formula & symmetry & theory & electronic DOS in a window of about ±0.4 eV centered on the Fermi energy [states/eV per atom] & NiPTe–NiBiTe mixing energy (P3m1 endmembers as reference) [meV atom⁻¹] \\
\hline
Ni2BiPTe2 & Pm & BEEF-vdW & 0.514 & 2.344 \\